{"formula": "orthorhombic ordered W0.5Mo0.5S2", "sg": "Pmma, #51", "xc": "GFN1-xTB (tight binding)", "remark": "doubtful: it relaxed to a cell whose proportions differ from the given one's by over 8%", "cell volume [Å³]": 207.9, "number of atoms in the cell": 12}
{"formula": "tetragonal K2CaGeO4", "sg": "I-4, #82", "xc": "GGA-PBEsol", "conventional cell volume (Z = 2) [Å³]": 278.6, "volume per atom [Å³]": 17.41}
{"formula": "K4As2O7", "sg": "P1", "xc": "GGA-PBE", "cell volume V (Z = 1) [Å³]": 236.5}
{"formula": "monoclinic Na3Fe2(PO4)3", "sg": "C2/c, #15", "xc": "r2SCAN+U", "unit cell volume (80 atoms) [Å³]": 952.8}